First-principles data

Ni2ZrP2 (space group P-3m1) by SCAN+rVV10 → cell volume 70.80 Å³, number of atoms in the cell 5
InCo2PdSb (space group P3m1) by MACE-MPA-0 (machine-learned potential) → unit cell volume 82.49 Å³, number of atoms in the cell 5
ordered In0.5Ga0.5Sb (space group P3m1) by GGA-PBE → unit-cell volume 133.1 Å³, number of atoms in the cell 4
potassium hexachlorotungstate(IV) (space group I4/mmm) by r2SCAN+U+rVV10 → unit cell volume (18 atoms) 468.5 Å³, volume per atom 26.03 Å³
CdCaSi (space group Cmcm) by GGA-PBEsol → conventional cell volume 269.1 Å³, number of formula units Z 4, volume per atom 22.43 Å³
RbFr4Br5 (space group Immm) by PET-MAD-S 1.6+D3(BJ) (machine-learned potential) (remark: doubtful: it relaxed to a cell whose proportions differ from the given one's by over 8%) → volume of the unit cell (20 atoms) 955.1 Å³
Ta4CoSi (space group P4/mcc) by r²SCAN → unit cell volume 189.3 Å³, number of formula units Z 2
Pr2Fe2O3Se2 (space group I4/mmm) by r²SCAN → unit cell volume (Z = 2) 303.0 Å³
SnHgCu2Te3S (space group Cm) by r2SCAN+rVV10 → unit cell volume (Z = 2) 437.8 Å³, volume per atom 27.36 Å³
FeVP (space group Pnma) by r²SCAN → cell volume 135.2 Å³, number of formula units Z 4
PdHgF4 (space group I4/mcm) by r²SCAN → volume of the unit cell 331.0 Å³, number of atoms in the cell 24
NaZr2O2 (space group R-3m) by r²SCAN → cell volume V (hexagonal axes, 15 atoms) 222.3 Å³
TiNbSi (space group P4/nmm) by HSE → volume of the unit cell 97.85 Å³, number of atoms in the cell 6, volume per atom 16.31 Å³
GaTi3O (space group Pm-3m) by GGA-PBEsol → volume of the conventional unit cell 66.75 Å³, number of formula units Z 1
CaGe4O9 (space group C2) by rigid-ion Morse (force field) → volume of the unit cell 358.2 Å³, number of atoms in the cell 28
MgNi4Bi (space group F-43m) by r²SCAN → unit cell volume (24 atoms) 331.0 Å³